First-principles data

Within r2SCAN+rVV10, tetragonal Tl₂TeBr₆ [No. 128] is found to have a distance to the convex hull of 0.0 meV/atom, a crystal binding energy relative to isolated atoms of 2.47 eV atom⁻¹, a volumetric mass density of 5.79 g/cc and a formation enthalpy with spin-orbit coupling of -0.635 eV atom⁻¹.

Within DFT-r2SCAN, triclinic RbNa₅Be₈O₁₁ [No. 2] is found to have a C44 of 26.8 GPa, a C55 of 21.8 GPa, a C66 of 58.6 GPa, a C14 of 0.6 GPa, a C15 of -15.0 GPa and a C16 of 8.1 GPa.